Q: What does r2SCAN give for monoclinic YCsP2O7(010) surface in P21/c, #14 (top layer O, then O)?
A: The position of filled surface states above the valence band edge is 0.63 eV, the empty surface state depth below EC is 0.72 eV and the isotropic surface stress f (tensile positive) is 0.3 N/m.